Simulation summary

According to r²SCAN, ScAlO3 (scandium aluminate) (R3c) has an electronic permittivity of 3.91, a lowest optical vibration at Γ of 242 cm⁻¹, a highest vibration at Γ, with the longitudinal shift of 802 cm⁻¹ and a mean frequency of the polar vibrations of 351 cm⁻¹.
At the r2SCAN+SOC level, electrons in AgBiW2O8 (C2/m) shows a Seebeck coefficient at 900 K (doping 1e+18 per cm³) of -703 μV/K, a Seebeck coefficient at 900 K (doping 1e+19 per cm³) of -504 μV/K, a Seebeck coefficient at 900 K (doping 1e+20 per cm³) of -306 μV/K and a Seebeck coefficient at 900 K (doping 1e+21 per cm³) of -113 μV/K.
At the r²SCAN level, Nb3CuO8 (P21/c) shows a hydrostatic bulk modulus of 138 GPa.
According to PET-OMat-S (machine-learned potential), Cd3ZnSSe2Te (Cm) has a volume of 29 Å³/atom.
According to HSE12s, In2Bi2Sb2Te9 (C2/m) has a calculated band gap of 0.2 eV.
At the r²SCAN level, In2Ca3 (C2/c) shows a colour CIELAB (L*) of 82, a colour CIELAB (a*) of -1, a colour CIELAB (b*) of 6 and a colour CIELAB (C*) of 7.
At the r2SCAN+rVV10 level, C10H12BN3O2 (Pc) shows an electron mass (at 2° from the normal to the bc plane) of 1.7 m_e, an electron mass (at 2° from c) of 6.0 m_e and an electron mass (along b) of 23 m_e.
According to r2SCAN+rVV10, BaAuBi2 (Cmcm) has a states at Fermi level with spin-orbit coupling of 0.40 per eV per atom.
At the r²SCAN level, Zn4Au3Ni2 (C2/m) shows an electrons per atom (filled shells, Ni 3d) of 9.1, a band centre from the Fermi level (filled shells, Ni 3d) of -1.37 eV, an electrons per atom (filled shells, Au 5d) of 9.7, a band centre from the Fermi level (filled shells, Au 5d) of -5.24 eV, an electrons per atom (filled shells, Zn 3d) of 10 and a band centre from the Fermi level (filled shells, Zn 3d) of -7.71 eV.
According to r²SCAN, Sr2Zn2O2SeS (P3m1) has a bulk over shear modulus of 2.07, a longitudinal sound speed of 4.82 km/s, a transverse sound speed of 2.61 km/s, a mean sound speed of 2.92 km/s, a Debye temperature of 320 K and a minimum lattice thermal conductivity of 0.76 W/(m K).
According to r2SCAN shifted to the HSE06 gap, NdP5O14 (neodymium pentaphosphate) (P21/c) has a refractive index at 589 nm (at 33° from c) of 1.61, a refractive index at 589 nm (at 32° from a) of 1.61 and a refractive index at 589 nm (along b) of 1.63. Experimentally, it has a refractive index of 1.62 (single crystal).
At the r2SCAN+U level, Fe2Sr3O5 (Cmmm) shows a mean electron mass of 0.52 m_e.
At the r²SCAN level, GaPt9Fe2 (P4/mmm) shows an energy of formation of -0.4 eV/atom.
At the r2SCAN+rVV10 with HSE06 band edges level, a Cs2ZrCl6(100)/monoclinic BiVO4(010) heterostructure shows a valence offset (film less substrate) of 0.374 eV and a conduction offset (film less substrate) of 2.16 eV.
According to r²SCAN, TlY2PuO8 (Cmmm) has a net moment of 0.0 μB/atom.
At the r²SCAN level, ZnAl2S4 (R3) shows a net moment of 0.0 μB/atom.
At the r²SCAN level, Al2Ru (I4/mmm) (+1.5% [001] uniaxial strain) shows a lowest optical phonon at the zone centre (negative if imaginary) of 250.8 cm⁻¹.
At the BLYP level, the (1 0 0) Pt4BaSi4 surface (I4/m) (16.9 Å thin film) (remark: doubtful: it includes the strain energy of another functional's geometry) shows a surface energy of 0.9 J/m2.
According to r²SCAN, YbCmV2O8 (I-4m2) has a calculated least direct gap of 0.25 eV.
At the r²SCAN level, Sn3GaNi4La2 (P-4m2) shows an electrons per atom (filled shells, La 5d) of 2.2, a band centre from the Fermi level (filled shells, La 5d) of -2.38 eV, an electrons per atom (filled shells, La 4f) of 0.2, a band centre from the Fermi level (filled shells, La 4f) of -1.61 eV, an electrons per atom (filled shells, Ni 3d) of 8.9 and a band centre from the Fermi level (filled shells, Ni 3d) of -1.69 eV.
At the r²SCAN level, Ni4Ca3Ge4 (Immm) shows a states at the Fermi level per eV per atom of its element (Ca 3d) of 0.31, a states at the Fermi level per eV per atom of its element (Ni 3d) of 0.62, a states at the Fermi level per eV per atom of its element (Ge 4s) of 0.027 and a states at the Fermi level per eV per atom of its element (Ge 4p) of 0.50.
At the a dielectric-dependent hybrid+SOC level, the β-Ga1.75In0.25O3–β-Ga1.25Al0.75O3 heterointerface (substrate: β-Ga2O3(010)) (remark: this method failed a lab check: barrier for holes) shows a hole barrier from the first layer into the second of -0.074 eV.
At the r2SCAN+rVV10 shifted to the HSE06 gap level, Tl3PrNd2Se6 (C2/m) shows a refractive index at long wavelengths of 2.74, an electronic permittivity of 7.48, a refractive index at 589 nm of 3.01, a birefringence at long wavelengths of 0.033, a birefringence at 589 nm of 0.043 and an onset of direct absorption at 1 per μm of 2.60 eV.
At the r²SCAN level, RuNiTe4 (P21/c) shows a states at Fermi level with spin-orbit coupling of 0.08 per eV per atom.
According to r2SCAN+U+rVV10, Fe2NaI8 (C2/m) has a largest spin moment within a sphere of 3.80 μB.
At the r²SCAN level, BaSrSi4 (C2221) shows an elastic constant (C11) of 112 GPa, an elastic constant (C12) of 18.8 GPa, an elastic constant (C13) of 46.0 GPa, an elastic constant (C22) of 127 GPa, an elastic constant (C23) of 40.6 GPa and an elastic constant (C33) of 92.8 GPa.
According to r2SCAN+U, Rb2CaVF6 (Fm-3m) has a mean electron mass of 0.50 m_e.
At the r2SCAN+U level, GaMnF5 (C2/c) shows an energy of formation of -2.9 eV/atom.
At the r2SCAN+rVV10 level, the (3 0 1) Ta4As3 surface (C2/m) shows a work function of 4.2 eV.
At the r2SCAN+rVV10 level, NaLiAg2Cl4 (Pmn21) shows a volume of 20 Å³/atom.
According to BEEF-vdW, N (nitrogen) (P63/mmc) (+4.5% [11-20] uniaxial strain) has a lowest optical phonon at the zone centre (negative if imaginary) of -54.46 cm⁻¹.
According to r²SCAN, the (1 1 -1) monoclinic copper germanium sulfide surface (terminated by CuGe over 2 S and CuGe, from the bulk band edges) has a surface ionization energy of 4.8 eV.